Calculated properties

Formula & Symmetry & Method & Result \\
\hline
C$_{14}$H$_{14}$CoN$_{2}$O$_{8}$ & P-1 & r2SCAN+rVV10 & elastic tensor component C$_{45}$ -8.6 GPa; elastic tensor component C$_{46}$ 2.5 GPa; elastic tensor component C$_{56}$ -1.3 GPa \\
YAgOTe & R-3m & DFT (LDA) & theoretical bandgap energy 0.00 eV \\